Computed values

Task: estimate the r²SCAN result for GaAu3CuY3CaSi3 (#194).
Answer: unit-cell volume 492.7 Å³ and number of formula units Z 2

Task: estimate the PBEsol result for In4BAs3Sb2 (#160).
Answer: unit-cell volume (hexagonal axes) 821.6 Å³ and number of formula units Z 3